Simulation summary

| Compound | Space group | Case | Theory | Calculated Eg [eV] |
|---|---|---|---|---|
| HgMg3O4 | Pmn2_1 | - | GW (G0W0@r²SCAN) | 3.22 |
| Ag2S2Sr | I4_1/amd | - | MS-PBEl | 2.35 |
| Y2In2GaN5 | R-3m | -1.5% biaxial strain in the (10-10) plane | LDA | 1.37 |
| CdSe2Sn4Te3 | R3m | - | HSE06 | 0.41 |